{"formula": "Pd3PtSiGe3", "sg": "Imm2", "xc": "PBE", "unit-cell volume (16 atoms) [Å³]": 252.9}
{"formula": "BPO4", "sg": "F-43m", "xc": "HSE06", "unit-cell volume (24 atoms) [Å³]": 316.6}
{"formula": "In2Ga2AsSb3", "sg": "Pmm2, no. 25", "xc": "PBEsol", "unit-cell volume [Å³]": 239.3, "number of atoms in the cell": 8}
{"formula": "FeNi3S4", "sg": "P-43m", "xc": "r2SCAN+rVV10", "remark": "doubtful", "unit-cell volume [Å³]": 133.4, "number of formula units Z": 1}